Q: What does r²SCAN give for RuRhAl2 (P4/mmm)?
A: The volume-normalised absorption cross-section of a small spherical particle in water over 400–700 nm is 20 μm²/μm³ and the volume-normalised absorption cross-section of a small spherical particle in water over 700–1350 nm is 9.1 μm²/μm³.

Q: What does r²SCAN give for LaRuRhP2 (I-4m2)?
A: The volume-normalised absorption cross-section of a small spherical particle in water over 400–700 nm is 16 μm²/μm³ and the volume-normalised absorption cross-section of a small spherical particle in water over 700–1350 nm is 7.1 μm²/μm³.